First-principles data

V11Cu [Immm]
functional: PET-OMat-S (machine-learned potential)
unit cell volume (24 atoms): 320.2 Å³

L12 AgCu$_3$ [Pm-3m]
functional: r2SCAN+SOC
unit cell volume: 51.73 Å³
number of atoms in the cell: 4
volume per atom: 12.93 Å³

GaGeSbSe$_4$ [I-4m2]
functional: CHGNet 0.3.0 (machine-learned potential)
unit cell volume: 353.2 Å³
number of formula units Z: 2
volume per atom: 25.23 Å³

BaSiH$_4$ [Pnma]
functional: DFT-r2SCAN
unit cell volume: 348.0 Å³
number of formula units Z: 4

Rb$_2$MgMnF$_6$ [Fm-3m]
functional: DFT-r2SCAN
unit cell volume: 568.4 Å³
number of formula units Z: 4

ferroelectric orthorhombic hafnium dioxide
functional: LAK
unit cell volume (Z = 4): 135.1 Å³

ScYO3 [Cm]
functional: DFT-PBEsol
unit cell volume: 265.8 Å³
number of formula units Z: 4

HfRhIr [Pnma]
functional: DFT-r2SCAN
unit cell volume (12 atoms): 191.0 Å³

Mg2AuAg [Fm-3m]
functional: DFT-r2SCAN
unit cell volume: 282.6 Å³
number of formula units Z: 4
volume per atom: 17.66 Å³

TiNb$_2$Sb [P4$_2$/mmc]
functional: DFT-r2SCAN
unit cell volume: 145.3 Å³
number of atoms in the cell: 8

Lu$_2$Te$_4$O$_{11}$ [C2/c]
functional: DFT-r2SCAN
unit cell volume: 960.8 Å³
number of formula units Z: 4
volume per atom: 14.13 Å³

PbLuMn$_2$Te$_8$ [Amm2]
functional: r2SCAN+rVV10
unit cell volume (24 atoms): 754.6 Å³